Calculated properties

U2Cr2C3 (C2/m), wavelength: 633, thickness: 10
functional: GGA-PBEsol
mean absorption cross section per unit volume of a small sphere in water at wavelengths from 400 to 700 nm: 11.3 μm² per μm³
mean absorption cross section per unit volume of a small sphere in water at wavelengths from 700 to 1350 nm: 3.9 μm² per μm³
imaginary part of the interband dielectric function averaged over 800–2500 nm: 52.8